Compound; Symmetry; Case; Method; Remark; Result
Mg-Sn-Bi compound Mg2Sn2Bi; No. 11; -; r2SCAN+rVV10; -; "bandwidth of hyperbolic dispersion 0.00 eV; mean imaginary part of the interband dielectric function from 800 to 2500 nm 57"
C15H17FN2O5; P21; -; r2SCAN+rVV10; -; "hole effective mass along the b axis 4.1 m₀; effective hole mass parallel to a 13 m₀"
AgNiSe3; C2/m; -; r2SCAN meta-GGA; -; "electric field gradient Vzz at Ag 6.32 ×10²¹ V/m²; quadrupole asymmetry parameter for silver 0.19; electric field gradient Vzz at Ni 1.99 ×10²¹ V/m²; quadrupole asymmetry parameter for nickel 0.14; absolute value of eQV_zz/h at the nickel nucleus 7.80 MHz; highest Ni NQR frequency 3.91 MHz"
Ta0.58Pb0.36Nb0.06Ox glass; -; -; r2SCAN meta-GGA; a learned potential made the glass; total dielectric constant (electronic + ionic) 20.345
perovskite RbYbF3; -; -; r2SCAN meta-GGA; -; "interband contribution to ε2 at 0.5 eV 0.24; interband contribution to ε2 at 0.75 eV 0.12; interband contribution to ε2 at 1 eV 0.09; interband contribution to ε2 at 1.25 eV 0.08; interband contribution to ε2 at 1.5 eV 0.08; interband contribution to ε2 at 2 eV 0.09"
cubic TiS2; No. 227; -; r2SCAN meta-GGA; -; "C11 86.7 GPa; C12 37.5 GPa; C44 42.8 GPa"
KLiUBr6 (potassium lithium uranium bromide); No. 163; -; r2SCAN+U; -; average electron effective mass 27.00 m₀
CsCuAsO4; No. 12; -; r2SCAN+U; -; "formation energy relative to the convex hull 0.0 meV/atom; ρ 4.46 g/cm³"
Bi2AlS4Cl; No. 12; -; r2SCAN+rVV10; -; "number of 6s electrons per bismuth atom in filled states 1.9; DOS-weighted average of E − E_VBM over occupied Bi 6s states -9.76 eV; number of 6p electrons per bismuth atom in filled states 2.1; number of 3p electrons per aluminum atom in filled states 1.7; number of 3p electrons per sulfur atom in filled states 4.6; DOS-weighted average of E − E_VBM over occupied S 3p states -2.38 eV"
AlPS4; P-42c; Cl on S's site, in the growth that favours it most; r2SCAN+rVV10 with HSE06 band edges; -; "formation energy in the +1 charge state with the Fermi level at the valence band maximum 0.26 eV; formation energy in the 0 charge state with the Fermi level at the valence band maximum 1.35 eV; formation energy in the -1 charge state with the Fermi level at the valence band maximum 3.37 eV"
AlPSe4; I-4; -; DFT-LDA; doubtful; directional harmonic mean hole mass ⟨1/mh*⟩⁻¹ 0.638 m₀
Ba3P6O6N8; No. 147; native nitrogen interstitial, in equilibrium with the phases into which the crystal would decompose; r2SCAN with HSE06 band edges; further charges may be stable; formation energy in the -3 charge state with the Fermi level at the valence band maximum 11.51 eV
Nb-V-Mo compound Nb2V5Mo5; No. 12; -; r2SCAN meta-GGA; -; "C44 101 GPa; C55 59.8 GPa; C66 56.6 GPa; C15 -35.0 GPa; C25 20.5 GPa; C35 17.1 GPa"
K6Cd2O5 (potassium cadmium oxide); No. 8; -; r2SCAN+SOC; -; "valence-band spin splitting 1 meV; spin splitting of the conduction band 0.00 meV"
Li4FeN2; Immm; -; DFT (PBEsol); -; "density of states within about 0.2 eV of the Fermi energy 0.446 states/eV per atom; spin polarization near the Fermi level 5.72 %; maximum site-projected spin moment 0.949 Bohr magnetons; Poisson's ratio (Voigt–Reuss–Hill average) 0.245; polycrystalline P-wave velocity 6.187 km/s; S-wave velocity of the polycrystalline material 3.593 km/s"
Ca5Au2O8 (calcium gold oxide); No. 139; -; DFT (PBEsol); -; average electron effective mass 0.52 m₀